DFT results

At the HSE06+SOC level, electron transport in tetragonal Ba2Lu2O5 (P4/mmm) shows a Seebeck coefficient at 600 K (doping 1e+18 per cm³) of -538 μV/K, a Seebeck coefficient at 600 K (doping 1e+19 per cm³) of -342 μV/K, a Seebeck coefficient at 600 K (doping 1e+20 per cm³) of -159 μV/K and a Seebeck coefficient at 600 K (doping 1e+21 per cm³) of -49 μV/K.
According to r2SCAN+SOC, electrons in Ca2InNbO6 (P21/c) has a Seebeck coefficient at 600 K (doping 1e+18 per cm³) of -655 μV/K, a Seebeck coefficient at 600 K (doping 1e+19 per cm³) of -458 μV/K, a Seebeck coefficient at 600 K (doping 1e+20 per cm³) of -270 μV/K and a Seebeck coefficient at 600 K (doping 1e+21 per cm³) of -119 μV/K.
According to r2SCAN+SOC, valence-band holes in triclinic Y11Nb3O24 (P1) (remark: The holes are so heavy that they may hop rather than move in bands, which the calculation assumes) has a Seebeck coefficient at 600 K (doping 1e+18 per cm³) of 781 μV/K, a Seebeck coefficient at 600 K (doping 1e+19 per cm³) of 582 μV/K, a Seebeck coefficient at 600 K (doping 1e+20 per cm³) of 384 μV/K and a Seebeck coefficient at 600 K (doping 1e+21 per cm³) of 182 μV/K.
According to HSE06+SOC, electron transport in rhombohedral InS (indium monosulfide) (R-3m) has a Seebeck coefficient at 600 K (doping 1e+18 per cm³) of -369 μV/K, a Seebeck coefficient at 600 K (doping 1e+19 per cm³) of -183 μV/K and a Seebeck coefficient at 600 K (doping 1e+20 per cm³) of -61 μV/K.
According to r2SCAN+SOC, valence-band holes in orthorhombic lanthanum gallate (Pnma) has a Seebeck coefficient at 600 K (doping 1e+18 per cm³) of 839 μV/K, a Seebeck coefficient at 600 K (doping 1e+19 per cm³) of 641 μV/K, a Seebeck coefficient at 600 K (doping 1e+20 per cm³) of 443 μV/K and a Seebeck coefficient at 600 K (doping 1e+21 per cm³) of 246 μV/K.
At the r2SCAN+SOC level, valence-band holes in tetragonal Hf2FePdSb2 (I-42d) (remark: The undoped crystal's own electrons and holes change the coefficient by 10 μV/K or more up to 10¹⁹ per cm³ at 900 K, and the second set's often at heavier doping and lower temperature too. Those values hang on the gap, and on giving electrons and holes the same relaxation time. HSE06 gives these bands a gap of 1.20 eV) shows a Seebeck coefficient at 600 K (doping 1e+18 per cm³) of 792 μV/K, a Seebeck coefficient at 600 K (doping 1e+19 per cm³) of 598 μV/K, a Seebeck coefficient at 600 K (doping 1e+20 per cm³) of 400 μV/K and a Seebeck coefficient at 600 K (doping 1e+21 per cm³) of 209 μV/K.
According to HSE06+SOC, electron transport in rhombohedral ordered CdTe0.5Se0.5 (R3m) has a Seebeck coefficient at 600 K (doping 1e+18 per cm³) of -303 μV/K and a Seebeck coefficient at 600 K (doping 1e+19 per cm³) of -132 μV/K.
At the HSE06+SOC level, electrons in MgAuO2 (Cmmm) shows a Seebeck coefficient at 600 K (doping 1e+18 per cm³) of 167 μV/K, a Seebeck coefficient at 600 K (doping 1e+19 per cm³) of -114 μV/K, a Seebeck coefficient at 600 K (doping 1e+20 per cm³) of -374 μV/K and a Seebeck coefficient at 600 K (doping 1e+21 per cm³) of -189 μV/K.